DFT results

At the r2SCAN level, Cu2MnS3 (Fdd2) shows a cell volume V of 1748 Å³ and a number of atoms in the cell of 96.
According to HSE06, PtS7Sn3Te (R3m) has a cell volume V (hexagonal axes, 36 atoms) of 874.3 Å³.
At the r2SCAN level, CrPt12Ga3 (P4/mmm) shows a cell volume V of 238.4 Å³ and a number of atoms in the cell of 16.
At the HSE06 level, Cl6LiRbTe (P312) shows a cell volume V of 285.3 Å³, a number of atoms in the cell of 9 and a volume per atom of 31.70 Å³.
According to r2SCAN, Th2CoSi3 (P6/mmm) has a cell volume V of 237.1 Å³ and a number of atoms in the cell of 12.
At the PBEsol+U level, SmTlSe2 (R-3m) shows a cell volume V (hexagonal axes, 12 atoms) of 342.8 Å³.
According to rigid-ion Morse (force field), CaO24Sn8Sr7 (Pm-3m) has a cell volume V of 535.9 Å³ and a number of atoms in the cell of 40.
According to PBEsol, Cu4Ti3 (I4/mmm) has a cell volume V (14 atoms) of 188.3 Å³ and a volume per atom of 13.45 Å³.
According to r2SCAN, CuFeS2 (F-43m) has a cell volume V of 1156 Å³, a number of formula units Z of 16 and a volume per atom of 18.07 Å³.
At the BLYP level, Cs2HgSe4Si (I-42m) shows a cell volume V (Z = 2) of 581.3 Å³.
At the r2SCAN level, Ag24ClF7S8 (R3) shows a cell volume V (hexagonal axes) of 2293 Å³ and a number of atoms in the cell of 120.
At the PBEsol level, CoCu (P-6m2) shows a cell volume V of 21.79 Å³, a number of atoms in the cell of 2 and a volume per atom of 10.90 Å³.
At the PET-MAD-S 1.6 (machine-learned potential) level, MgO2Zn (P3m1) shows a cell volume V of 47.16 Å³ and a number of formula units Z of 1.
At the r2SCAN level, CuNbSe3 (C2/m) shows a cell volume V of 938.8 Å³, a number of formula units Z of 8 and a volume per atom of 23.47 Å³.
According to PET-OMat-S (machine-learned potential), InGaSb2 (C222) has a cell volume V (8 atoms) of 210.1 Å³ and a volume per atom of 26.26 Å³.
At the PET-OMat-S (machine-learned potential) level, M-O4TaY (C2/c) shows a cell volume V (24 atoms) of 301.3 Å³.
At the PET-OMAD-S (machine-learned potential) level, NaN3 (R-3m) shows a cell volume V (hexagonal axes, Z = 3) of 175.9 Å³.
At the HSE06 level, CrF6K2Mg (P4/mmm) shows a cell volume V of 138.6 Å³ and a number of atoms in the cell of 10.
According to r2SCAN, Pd2Sn3 (P6_3/mmc) has a cell volume V of 215.2 Å³ and a number of formula units Z of 2.
According to HSE06+D3(BJ), As4OS3 (P1) has a cell volume V (8 atoms) of 166.0 Å³ and a volume per atom of 20.75 Å³.
According to r2SCAN, Bi2CuO2Y2Zn (P-4m2) has a cell volume V (Z = 1) of 159.6 Å³.
At the r2SCAN+rVV10 level, Br3Cl3ORb8 (R-3m) shows a cell volume V (hexagonal axes) of 1752 Å³, a number of atoms in the cell of 45 and a volume per atom of 38.93 Å³.
According to r2SCAN, CeS4Th (P4/mmm) has a cell volume V of 145.3 Å³ and a number of formula units Z of 1.
According to PET-OMat-S (machine-learned potential), Ti5WZn2 (I4/mmm) has a cell volume V of 259.2 Å³ and a number of atoms in the cell of 16.
According to GAM, Ni2Se3Sn (P-3m1) has a cell volume V of 256.1 Å³ and a number of atoms in the cell of 12.
According to rSCAN, AlN (P-6m2) has a cell volume V of 17.57 Å³, a number of formula units Z of 1 and a volume per atom of 8.783 Å³.
At the vdW-DF-cx level, Sc3Se4 (R3m) shows a cell volume V (hexagonal axes, 21 atoms) of 474.2 Å³.
According to r2SCAN+D3(BJ), Y4PdZn2Al (R-3m) has a cell volume V (hexagonal axes) of 530.0 Å³, a number of formula units Z of 3 and a volume per atom of 22.08 Å³.
According to OFR2, Zr6RuGa2 (P-62m) has a cell volume V (Z = 1) of 178.6 Å³.
At the r2SCAN+rVV10 level, C2ClLa2 (C2/c) shows a cell volume V of 413.8 Å³ and a number of formula units Z of 4.
At the PET-OMAD-S+D3(BJ) (machine-learned potential) level, HfPtSSe3 (Cm) shows a cell volume V of 244.4 Å³, a number of formula units Z of 2 and a volume per atom of 20.36 Å³.
At the HSEsol level, Ca3MnBi2O9 (P-3m1) shows a cell volume V (Z = 1) of 200.9 Å³.